Simulation summary

formula & space group & theory & unit-cell volume (hexagonal axes, 15 atoms) [Å³] & volume per atom [Å³] \\
\hline
rhombohedral Mo$_2$VC$_2$ & R-3m & rev-vdW-DF2 & 166.7 & 11.12 \\